Calculated properties

Task: estimate the DFT (r2SCAN) result for Ag4CdSi2S7 in Cc (remark: signs depend on the cell's orientation).
Answer: EO coefficient r23 0.60 pm/V, EO coefficient r31 -0.58 pm/V, EO coefficient r11 -0.58 pm/V and EO coefficient r53 -0.50 pm/V

Task: estimate the DFT (r2SCAN) result for β-BBO (barium borate) (remark: signs depend on the cell's orientation).
Answer: EO coefficient r22 2.93 pm/V, EO coefficient r51 -0.39 pm/V, EO coefficient r13 0.05 pm/V and EO coefficient r33 -0.02 pm/V

Task: estimate the DFT (r2SCAN) result for NH4LiBeF4 in Pna2_1 (remark: signs depend on the cell's orientation).
Answer: EO coefficient r42 1.55 pm/V, EO coefficient r23 0.73 pm/V, EO coefficient r13 -0.66 pm/V, EO coefficient r33 -0.09 pm/V and EO coefficient r51 -0.08 pm/V

Q: What does DFT (r2SCAN) give for Ba3SiO5 in P-43m (remark: signs depend on the cell's orientation)?
A: The EO coefficient r41 is -4.42 pm/V.

Task: estimate the DFT (r2SCAN) result for BaSi6ON8 in Imm2 (remark: signs depend on the cell's orientation).
Answer: EO coefficient r23 0.91 pm/V, EO coefficient r42 0.85 pm/V and EO coefficient r33 0.60 pm/V

Task: estimate the r²SCAN and r²SCAN+rVV10 result for Ag6TaVS8 in P-4m2 (remark: signs depend on the cell's orientation).
Answer: EO coefficient r13 -0.25 pm/V and EO coefficient r51 -0.21 pm/V

Q: What does r²SCAN and r²SCAN+rVV10 give for BiCu2GaSe4 in I-42m (remark: signs depend on the cell's orientation)?
A: The EO coefficient r41 is 2.23 pm/V and the EO coefficient r63 is 0.79 pm/V.

Task: estimate the r²SCAN and r²SCAN+rVV10 result for K6InTe4Cl in P63mc (remark: signs depend on the cell's orientation).
Answer: EO coefficient r33 -5.38 pm/V, EO coefficient r51 0.97 pm/V and EO coefficient r13 -0.60 pm/V

Task: estimate the DFT (r2SCAN) result for ordered Mg0.75Zn0.25O in Cm (remark: signs depend on the cell's orientation).
Answer: EO coefficient r51 -1.96 pm/V, EO coefficient r13 -1.84 pm/V, EO coefficient r11 -1.58 pm/V, EO coefficient r33 1.08 pm/V, EO coefficient r62 0.98 pm/V and EO coefficient r21 0.96 pm/V

Task: estimate the r²SCAN and r²SCAN+rVV10 result for CaSb2S4 in C2 (remark: signs depend on the cell's orientation).
Answer: EO coefficient r63 3.76 pm/V, EO coefficient r41 3.19 pm/V, EO coefficient r22 -2.70 pm/V, EO coefficient r32 1.11 pm/V, EO coefficient r12 -1.11 pm/V and EO coefficient r61 -1.05 pm/V

Task: estimate the DFT (r2SCAN) result for aluminium arsenate in I-4 (remark: signs depend on the cell's orientation).
Answer: EO coefficient r63 -1.21 pm/V, EO coefficient r41 -1.06 pm/V, EO coefficient r13 -0.87 pm/V and EO coefficient r51 -0.78 pm/V